PBEsol gives Sc10In3Te3 [P-62m] a volume of the unit cell of 357.9 Å³, a number of formula units Z of 1 and a volume per atom of 22.37 Å³. r2SCAN predicts that tungsten monoboride [I4_1/amd] has a conventional cell volume (16 atoms) of 233.0 Å³ and a volume per atom of 14.56 Å³. PBE gives CdPbSTe [R3m] a conventional cell volume (hexagonal axes, Z = 3) of 435.3 Å³. LDA gives diamond cubic elemental silicon a volume of the unit cell of 158.0 Å³ and a number of atoms in the cell of 8. r2SCAN predicts that KGa2TiSbO8 [P42/m] has a volume of the unit cell of 614.6 Å³ and a number of formula units Z of 4. PBEsol predicts that BeCd2ZnSe4 [R3m] has a cell volume (hexagonal axes) of 569.1 Å³ and a number of formula units Z of 3. r2SCAN predicts that Zr2ZnB2 [Cmmm] has a volume of the conventional unit cell of 135.7 Å³ and a number of formula units Z of 2. rev-vdW-DF2 predicts that Ge2C3 [R3m] has a unit cell volume (hexagonal axes) of 341.0 Å³ and a number of formula units Z of 6. r2SCAN predicts that Sc2GaSi [P21/m] has a conventional cell volume (8 atoms) of 152.2 Å³ and a volume per atom of 19.02 Å³. HSE06 predicts that zinc blende cadmium(II) telluride [F-43m] has a conventional cell volume (Z = 4) of 284.0 Å³. PBEsol predicts that FeIrPdGa [F-43m] has a conventional cell volume (16 atoms) of 217.6 Å³. r2SCAN predicts that CaMg2GaN3 [Cm] has a conventional cell volume (Z = 2) of 181.6 Å³. LDA gives Be2BiI [P3m1] a unit cell volume (Z = 1) of 100.1 Å³ and a volume per atom of 25.02 Å³. optB88-vdW predicts that NbSnPtSe6 [R3] has a unit cell volume (hexagonal axes) of 684.6 Å³ and a number of formula units Z of 3. r2SCAN+rVV10 predicts that PbSb2(AsPO7)2(PO4)2 [R-3] has a volume of the conventional unit cell (hexagonal axes, 93 atoms) of 1256 Å³. r2SCAN+rVV10 predicts that HgBeTe2 [Pna2_1] has a cell volume of 443.0 Å³, a number of formula units Z of 4 and a volume per atom of 27.69 Å³. PBE+D3(BJ) predicts that TiPS3 [R-3] has a unit cell volume (hexagonal axes, Z = 6) of 543.5 Å³. r2SCAN gives Nb4Au [Fmmm] a unit cell volume (20 atoms) of 355.2 Å³ and a volume per atom of 17.76 Å³. r2SCAN+rVV10 predicts that C2H4N6O [Pnn2] has a cell volume of 494.0 Å³ and a number of formula units Z of 4. PBEsol predicts that Ti2Ag3CO2 [R-3m] has a cell volume (hexagonal axes) of 306.2 Å³ and a number of formula units Z of 3. SOGGA11 predicts that In2TeMoO8 [Cmmm] has a unit cell volume (24 atoms) of 315.4 Å³. r2SCAN+rVV10 predicts that RbBi3O4Cl2 [P4/mmm] has a volume of the unit cell (Z = 1) of 196.4 Å³ and a volume per atom of 19.64 Å³. PET-OMat-S (machine-learned potential) predicts that WGeSi [Fdd2] has a unit-cell volume (24 atoms) of 348.9 Å³. PBEsol gives Co7Ga [Fm-3m] a conventional cell volume (32 atoms) of 342.2 Å³ and a volume per atom of 10.69 Å³.